{"compound": "anti-Ruddlesden-Popper Sr₄Sb₂O", "method": "HSE06 hybrid DFT", "theoretical bandgap energy [eV]": 1.5}
{"compound": "orthorhombic CuTiSn₂S₅", "space_group": "Cmc2₁", "method": "r²SCAN+rVV10", "G [GPa]": 20.8, "E-modulus [GPa]": 51.8, "negative ratio of transverse to axial strain": 0.24, "density [g/cm^3]": 4.65}
{"compound": "TmPtSb", "space_group": "F-43m", "system": "Te on Sb's site", "method": "HSE06 hybrid DFT", "remark": "4f levels left out", "(+1/0) CTL above the VBM [eV]": 0.61, "(+1/0) CTL below the CBM [eV]": 0.00}
{"compound": "orthorhombic Ba₂NiPdIn₄", "space_group": "Amm2", "method": "r2SCAN meta-GGA", "G [GPa]": 23.1, "E-modulus [GPa]": 59.3, "negative ratio of transverse to axial strain": 0.28, "density [g/cm^3]": 6.99, "B [GPa]": 42.8, "universal anisotropy index A^U": 0.81}
{"compound": "orthorhombic TiGeSi₂O₈", "space_group": "Immm", "system": "under biaxial strain of +0.8% in the (001) plane", "method": "r²SCAN+D3(BJ)", "frequency of the lowest Γ-point optical mode (negative values denote imaginary frequencies) [cm⁻¹]": 130.3, "orientationally averaged electronic relative permittivity ε_r,∞": 4.395, "orientationally averaged refractive index in the long-wavelength limit": 2.096}
{"compound": "SrB2C8", "space_group": "C2/c", "method": "HSE06 hybrid DFT", "magnetic moment per atom [μB/atom]": 0.0}
{"compound": "monoclinic LuSbI₆", "space_group": "C2", "system": "2D form, 1-layer slab", "method": "HISS", "surface ionization potential (IP) [eV]": 7.0}
{"compound": "a-O₀.₇₁₄₃Ta₀.₂₈₅₇", "system": "point defect Au(Ta), site-averaged", "method": "HSE06 hybrid DFT", "remark": "this method failed its lab check; a learned potential made the glass; only 2 of 6 sites gave a value", "U_eff (q = -1) [eV]": -0.05}
{"compound": "Tl2CeP2S7", "space_group": "P21/c", "method": "r²SCAN+rVV10", "distance to the convex hull [meV/atom]": 0.0, "cohesive energy [eV per atom]": 4.04, "density [g/cm^3]": 4.60, "energy of formation including the spin-orbit interaction [eV per atom]": -0.870}
{"compound": "orthorhombic ZrNi₃Be₂", "space_group": "Cmmm", "method": "DFT-LDA", "volume [A^3/atom]": 11}
{"compound": "rhombohedral CaY₃In₄", "space_group": "R3̄m", "method": "r2SCAN meta-GGA", "average net Bader charge per Ca atom [e]": 1.29, "average net Bader charge per Y atom [e]": 1.43, "average net Bader charge per In atom [e]": -1.40}
{"compound": "cubic Ti₃ON₃", "space_group": "I4̄3m", "method": "r2SCAN meta-GGA", "G [GPa]": 126, "E-modulus [GPa]": 305, "negative ratio of transverse to axial strain": 0.21, "density [g/cm^3]": 4.49, "B [GPa]": 176, "universal anisotropy index A^U": 0.06}
{"compound": "tetragonal V₆MnFe", "space_group": "I4/mmm", "method": "r2SCAN meta-GGA", "n(V 3d) per atom summed over filled states": 4.0, "centroid of the occupied V 3d PDOS (E_F = 0) [eV]": -1.56, "n(Mn 3d) per atom summed over filled states": 5.9, "centroid of the occupied Mn 3d PDOS (E_F = 0) [eV]": -2.14, "n(Fe 3d) per atom summed over filled states": 6.8, "centroid of the occupied Fe 3d PDOS (E_F = 0) [eV]": -2.55}
{"compound": "triclinic Ni₂Rh₁₃", "space_group": "P1̄", "method": "r2SCAN meta-GGA", "largest site-resolved magnetic moment [Bohr magnetons]": 1.03, "magnetic polarization J [T]": 0.68, "absolute value of the spin polarization at E_F [%]": 10, "ferromagnetic stabilization energy relative to the lowest competing magnetic order [meV per magnetic atom]": 6}
{"compound": "TlGaI4", "space_group": "P21/c", "method": "r²SCAN+rVV10", "I a-axis RMS displacement at 298 K [Å]": 0.223, "b-axis RMS displacement of I at 298 K [Å]": 0.198, "rms displacement of I along c at 298 K [Å]": 0.198}
{"compound": "C16H12CdO5", "space_group": "P2/c", "method": "r²SCAN+rVV10", "average electron effective mass [m_e]": 3.40}
{"compound": "Ruddlesden–Popper NaPrTiO₄", "method": "r2SCAN meta-GGA", "m*_DOS (electrons) [m_e]": 2.4, "effective density of states at the conduction band edge at room temperature [per cm³]": 9.2e+19, "gap to the next-higher conduction band [eV]": 0.00}
{"compound": "tetragonal Y₄Rh₂CuGa", "space_group": "P4/mmm", "method": "r2SCAN meta-GGA", "ħω_p (intraband, unscreened) [eV]": 4.87, "lowest principal unscreened plasma frequency [eV]": 4.74, "lowest plasmon energy ħω_pl [eV]": 12.18, "plasmonic figure of merit −ε′/ε″ at 633 nm": 0.16, "solar-weighted absorptance of an optically thick sample [%]": 42, "T_vis of a 10 nm film [%]": 46}
{"compound": "monoclinic Sc₅Ir", "space_group": "C2/m", "method": "PET-MAD-S 1.6 (machine-learned potential)", "enthalpy of formation [eV per atom]": -0.4}
{"compound": "monoclinic YBi₃Se₆", "space_group": "P2₁/m", "method": "r²SCAN+rVV10", "m*_DOS (electrons) [m_e]": 0.96, "effective density of states at the conduction band edge at room temperature [per cm³]": 2.3e+19, "gap to the next-higher conduction band [eV]": 0.26, "effective hole mass [m_e]": 0.93, "density of states effective mass of holes [m_e]": 1.1, "N_v at room temperature [per cm³]": 2.7e+19}
{"compound": "NdVO4", "space_group": "I41/amd", "system": "at 300 K", "method": "r2SCAN meta-GGA", "lattice contribution to the thermal conductivity along a within one grain of size 100 nm [W/m-K]": 5.5, "lattice thermal conductivity along the b axis within a single 100 nm grain [W/m-K]": 5.5, "lattice thermal conductivity κ_L of an individual 100 nm crystallite along the c axis [W/m-K]": 7.1}
{"compound": "triclinic Nb₂OTe₄Cl₁₀", "space_group": "P1̄", "method": "r²SCAN+rVV10", "enthalpy of formation [eV per atom]": -1.3}
{"compound": "orthorhombic SrV₂O₅", "space_group": "P2₁2₁2₁", "method": "r²SCAN+U", "volume [A^3/atom]": 13}
{"compound": "triclinic CrCoTe₂Br₂", "space_group": "P1̄", "method": "LDA+U", "maximum spin magnetic moment on a single atom [Bohr magnetons]": 3.413}
{"compound": "H-phase Ti₂AlN", "system": "+1% biaxial strain parallel to (0001), zero out-of-plane strain", "method": "GGA-PBEsol", "frequency of the lowest Γ-point optical mode (negative values denote imaginary frequencies) [cm⁻¹]": 104.1}
{"compound": "cubic hafnium dodecaboride (HfB₁₂)", "space_group": "Fm3̄m", "system": "absolute temperature 300 K", "method": "r2SCAN meta-GGA", "phonon frequency at which cumulative κ_lat reaches 50% of the total [cm⁻¹]": 364, "phonon frequency at which cumulative κ_lat reaches 90% of the total [cm⁻¹]": 622}
{"compound": "trigonal CsScHf₃Zr₈N₁₆", "space_group": "P3̄m1", "method": "r2SCAN meta-GGA", "volume [A^3/atom]": 18}
{"compound": "Mg2Ni3Zn", "space_group": "R-3m", "method": "r2SCAN meta-GGA", "Fermi-level DOS projected onto Ni 3d orbitals (per eV per Ni atom)": 0.89, "Fermi-level DOS projected onto Zn 3d orbitals (per eV per Zn atom)": 0.023}
{"compound": "hexagonal Sm₂OSeF₂", "space_group": "P6₃/m", "method": "r2SCAN meta-GGA", "volume [A^3/atom]": 17}
{"compound": "cubic InNiBi", "space_group": "F4̄3m", "method": "GGA-PBEsol", "volume [A^3/atom]": 21}
{"compound": "monoclinic Ti₄Mo", "space_group": "P2₁/m", "method": "GGA-PBEsol", "Debye temperature derived from elastic moduli [K]": 286.6, "experiment": "Ti0.8Mo0.2 (alloy, bcc (β), Im-3m): Debye temperature = 305 K (calorimetric, low-temperature specific heat)"}
{"compound": "hexagonal Zr₂Te₃", "space_group": "P6₃/mmc", "method": "vdW-DF-cx", "magnetic moment per atom [μB/atom]": 0.0}